Calculated properties

r2SCAN+rVV10 run on C14H18Cu2N2O14 [P-1] finished: elastic stiffness constant C45 = 7.7 GPa, elastic stiffness constant C46 = 8.7 GPa, elastic stiffness constant C56 = 19.0 GPa
HSE06 run on Cd2Zn3Se5 [I-4m2] (remark: doubtful: it includes the strain energy of another functional's geometry) finished: formation energy per atom = -0.81 eV atom⁻¹